Computed values

Ta3Ni2Si (Fd-3m) by r2SCAN meta-GGA -> λe-ph 0.57, relative contribution of the three lowest phonon branches to λ 19 %, Tc 1.6 K, superconducting critical temperature Tc (anisotropic calculation) 1.6 K, Tc^McMillan 1.8 K, superconducting transition temperature from the Allen–Dynes formula 1.9 K
Ba3GeS5 (Pnma) by BLYP -> formation enthalpy -1.66 eV per atom
BaMgTe₂O₇ (Ama2, orthorhombic) by HSE06 hybrid DFT -> calculated largest Eg near the Fermi energy 3.932 eV, calculated energy gap between occupied and unoccupied states 3.932 eV
Cu₁₀Al₃ (P6₃/m, hexagonal) by r2SCAN meta-GGA -> number of 3d electrons per copper atom in filled states 9.7, copper 3d band centre (filled states only, Fermi level at zero) -3.50 eV, number of 3p electrons per aluminum atom in filled states 2.8, aluminum 3p band centre (filled states only, Fermi level at zero) -4.05 eV
Pt₆B (C2/c, monoclinic) by r2SCAN meta-GGA -> DOS at EF with SOC 0.85 per eV per atom, cohesive energy with SOC 5.38 eV per atom
Tl₂MnSnI₆ (R3, rhombohedral) by r2SCAN+U+rVV10 -> in-plane (ab) hole effective mass 1.9 mₑ, hole effective mass along the c axis 1.9 mₑ
Y₃Ni₄Zn₂ (Amm2, orthorhombic) by r2SCAN+rVV10 -> rigidity modulus 33 GPa, E 90 GPa
TlNb(PO₄)₂ (C2/m, monoclinic) by r2SCAN shifted to the HSE06 gap -> threshold energy for direct absorption of 1 per micrometer 4.08 eV, calculated E_onset − Eg 0.33 eV, threshold energy for direct absorption of 10 per micrometer 4.23 eV, α at 589 nm (direct transitions only) 0.00 per μm, ideal solar cell efficiency for a 0.5 μm thick absorber with direct absorption only 0.1 %
Sr₂GeTe₂S₂ (P2₁/m, monoclinic) by HSE06 + spin-orbit coupling -> undoped Seebeck coefficient along the best-conducting direction at 600 K -699 μV/K, undoped Seebeck coefficient along the best-conducting direction at 900 K -536 μV/K, thermopower S at 600 K (undoped, direction of second-highest electrical conductivity) 499 μV/K, thermopower S at 900 K (undoped, direction of second-highest electrical conductivity) 335 μV/K, intrinsic Seebeck coefficient along the least conductive principal axis at 600 K 196 μV/K, intrinsic Seebeck coefficient along the least conductive principal axis at 900 K 127 μV/K
Hf₄C₂Se (R-3m, rhombohedral) by r2SCAN meta-GGA -> DOS at EF with SOC 0.29 per eV per atom
La₆RhPd₅ (Immm, orthorhombic) by r2SCAN meta-GGA -> unscreened free-electron (Drude) plasma energy 4.82 eV, minimum unscreened ħω_p over polarizations 4.51 eV, lowest plasmon excitation energy 10.78 eV, solar absorptance of an opaque sample 45 %, visible light transmittance of a 10 nm film 22 %, hyperbolic window width 0.00 eV
Sc₄GaS₃ (I4/mmm, tetragonal) by r2SCAN meta-GGA -> formation enthalpy -1.75 eV per atom
film of bcc W (110) on CuAl₂ (110) by r2SCAN+rVV10 -> work per unit area to separate the interface into two free surfaces 4.31 J m⁻², shortest interatomic distance across the interface 2.61 angstrom, work function difference (film minus the substrate) 0.320 eV
Mg₇Sn (P-6m2, hexagonal) by r2SCAN meta-GGA -> hyperbolic window width 0.00 eV, interband ε2 averaged over 800–2500 nm 75
Li₃TcH₆ (Pnnm, orthorhombic) by r2SCAN meta-GGA -> wavelength at the reflectance minimum 450 nm, dip reflectance 19 %
Ba₆Sr₁₂Ca (R-3, rhombohedral) by r2SCAN meta-GGA -> average atomic basin volume of barium from Bader analysis 56.3 Å^3, average atomic basin volume of strontium from Bader analysis 62.7 Å^3, average atomic basin volume of calcium from Bader analysis 72.0 Å^3